| compound | space group | method | result |
|---|---|---|---|
| Li<sub>2</sub>CdF<sub>6</sub> | Fm-3m | PET-MAD-S 1.6 (machine-learned potential) | unit cell volume (Z = 4) 471.6 Å³ |
| Ag<sub>4</sub>In<sub>3</sub> | I4/mmm | GGA-PBEsol | unit cell volume (Z = 2) 271.6 Å³ |
| CoMoCu | P4/nmm | GGA-PBEsol | unit cell volume (6 atoms) 74.37 Å³; volume per atom 12.39 Å³ |
| Hf2MoPtSi2 | Pmn21 | GGA-PBEsol | unit cell volume (12 atoms) 192.9 Å³ |
| FeHfNS<sub>2</sub> | P-3m1 | r²SCAN+rVV10 | unit cell volume 646.0 Å³; number of atoms in the cell 40; volume per atom 16.15 Å³ |
| Pd<sub>5</sub>Au<sub>3</sub> | Cmmm | DFT-LDA | unit cell volume 240.6 Å³; number of atoms in the cell 16; volume per atom 15.04 Å³ |
| NbTa | Cmmm | PET-OMAD-S (machine-learned potential) | unit cell volume 70.47 Å³; number of atoms in the cell 4; volume per atom 17.62 Å³ |
| rhombohedral KNbO3 | R3m | GGA-PBE | unit cell volume (hexagonal axes, 15 atoms) 202.7 Å³; volume per atom 13.51 Å³ |
| cubic GeTe | Fm-3m | DFT-LDA | unit cell volume (Z = 4) 202.5 Å³ |
| CrRu<sub>3</sub> | P6<sub>3</sub>/mmc | r²SCAN | unit cell volume (Z = 2) 104.4 Å³; volume per atom 13.06 Å³ |
| CuF<sub>2</sub> | Pbca | r²SCAN+U | unit cell volume (12 atoms) 130.0 Å³ |
| Al | R-3m | r²SCAN | unit cell volume (hexagonal axes) 47.75 Å³; number of atoms in the cell 3; volume per atom 15.92 Å³ |
| ZrRhP | F-43m | MS0 | unit cell volume 211.1 Å³; number of atoms in the cell 12 |
| pyrite LiO<sub>2</sub> | - | r²SCAN | unit cell volume (Z = 4) 109.1 Å³ |
| SrAu<sub>8</sub>Al<sub>4</sub> | I4/mmm | r²SCAN | unit cell volume (Z = 2) 468.3 Å³ |
| MoAlSi | Fdd2 | GGA-PBEsol | unit cell volume 337.8 Å³; number of atoms in the cell 24 |